Simulation summary

crystal	space group	method	mean Bader basin volume V_Bader of C [Å3]	mean Bader basin volume V_Bader of H [Å3]	mean Bader basin volume V_Bader of O [Å3]	mean Bader basin volume V_Bader of N [Å3]	mean Bader basin volume V_Bader of Cl [Å3]
C6H12ClNO3	#4	r2SCAN+rVV10	7.0	4.9	15.7	12.8	32.5